Simulation summary

We ran r²SCAN on Ce₃CuGeS₇ (P6₃) and found that its volume of the unit cell is 536.4 Å³, its number of formula units Z is 2 and its volume per atom is 22.35 Å³. We ran PBEsol on Co₄Ag₃ (R3̄m) and found that its cell volume (hexagonal axes, 21 atoms) is 278.3 Å³. When cubic spinel zinc germanate is calculated with WC, the unit-cell volume (Z = 8) is 584.3 Å³ and the volume per atom is 10.43 Å³. We ran r2SCAN+rVV10 on BaSO4 (P4/nmm) and found that its cell volume V (12 atoms) is 169.3 Å³. When NiBr2 (R-3m) is calculated with r2SCAN+rVV10, the conventional cell volume (hexagonal axes) is 210.6 Å³ and the number of formula units Z is 3. We ran HSEsol on Sr2Pd3Ge (R-3m) and found that its unit cell volume (hexagonal axes) is 355.6 Å³ and its number of formula units Z is 3. When Zn₄SiGeO₈ (F4̄3m) is calculated with rigid-ion Morse (force field), the cell volume (56 atoms) is 544.9 Å³. When Sr₂LaTaO₆ (R3̄) is calculated with PBEsol, the unit-cell volume (hexagonal axes) is 451.2 Å³ and the number of atoms in the cell is 30. We ran LDA on strontium tungstate (P2/c) and found that its conventional cell volume is 158.9 Å³ and its number of atoms in the cell is 12. When B2 NiAl (Pm-3m) is calculated with vdW-DF-cx, the cell volume V is 23.64 Å³ and the number of atoms in the cell is 2. We ran MACE-MPA-0 (machine-learned potential) on Ti6Ga2C (Fm-3m) and found that its volume of the conventional unit cell is 540.5 Å³ and its number of atoms in the cell is 36. We ran r²SCAN on Nb₈Rh (I4/mmm) and found that its cell volume V is 313.9 Å³ and its number of formula units Z is 2. We ran optPBE-vdW on AuCu₅Ga₂ (I4/mmm) and found that its volume of the unit cell (16 atoms) is 221.5 Å³. We ran r²SCAN on Ni₂Bi₃ (R3̄c) and found that its volume of the unit cell (hexagonal axes) is 664.8 Å³ and its number of formula units Z is 6. When HfCoNiAl (F4̄3m) is calculated with r²SCAN, the volume of the conventional unit cell (16 atoms) is 222.4 Å³. When La8AgAl2 (Immm) is calculated with r²SCAN, the cell volume (Z = 2) is 689.5 Å³. When monoclinic samarium(III) oxide is calculated with r²SCAN, the volume of the conventional unit cell is 448.5 Å³, the number of formula units Z is 6 and the volume per atom is 14.95 Å³. When ScBS3 (Pnma) is calculated with r²SCAN, the cell volume V is 382.4 Å³ and the number of atoms in the cell is 20. When InScO₃ (P6₃/mmc) is calculated with PBEsol, the unit cell volume (Z = 2) is 127.1 Å³ and the volume per atom is 12.71 Å³. We ran r2SCAN+rVV10 on diindium tritelluride (P3̄m1) and found that its cell volume (Z = 1) is 157.3 Å³. We ran SevenNet-l3i5 (machine-learned potential) on HgMg2O3 (Cm) and found that its cell volume V (24 atoms) is 338.0 Å³. When Ba2SrCa (F-43m) is calculated with rMS-RPBEl, the cell volume is 945.2 Å³ and the number of formula units Z is 4. When CaGa2O4 (Pna21) is calculated with r2SCAN+rVV10, the unit-cell volume (56 atoms) is 718.5 Å³. When Y₂HfZrSb₂ (Immm) is calculated with PBEsol, the unit-cell volume (12 atoms) is 291.0 Å³ and the volume per atom is 24.25 Å³.